Computed values

Ca₂Rh₃PtSb₄ (P-4m2, tetragonal)
functional: r2SCAN
bare Drude plasma energy: 4.32 eV
lowest principal unscreened plasma frequency: 2.89 eV
lowest plasmon frequency: 15.92 eV
−ε′/ε″ (633 nm): 0.42
solar absorptance at zero transmittance: 42 %
fraction of daylight transmitted by a 10-nm-thick film: 45 %

RhNiAl (P3m1, trigonal)
functional: PET-OMat-S (machine-learned potential)
cell volume per atom: 13.4 Å³/atom

Ca8In2Bi (Immm)
functional: r2SCAN
magnetization: 0.050 T
spin polarization of the density of states at the Fermi level: -16 %

Co₂Sn₃Pb (Fmm2, orthorhombic)
functional: PBEsol
remark: doubtful: the cell and its end members may not have kept one structure
mixing energy relative to CoSn₂ and CoPb₂ in the I4/mcm structure: 17.92 meV atom⁻¹